Computed values

At the r²SCAN+U+rVV10 level, RbTlCo2Br8 in P-1 shows an energy separation to the next valence band of the same spin of 0.00 eV.
According to r²SCAN+U+rVV10, CsCdVCl6 in C2, no. 5 has an energy separation to the next valence band of the same spin of 0.00 eV.